First-principles data

## K₃Cr₂P₃S₁₂ [#14]
r²SCAN+D4 results
unit cell volume (80 atoms): 2078 Å³

## AgAuO₂ [#47]
MACE-MPA-0 (machine-learned potential) results
unit cell volume (Z = 1): 61.35 Å³

## Sr₂ZnBi₂ [#36]
r²SCAN+SOC results
unit cell volume: 681.5 Å³
number of formula units Z: 4

## CdZn2S2Se [R3m]
Stillinger-Weber (force field) results
unit cell volume (hexagonal axes, 18 atoms): 400.3 Å³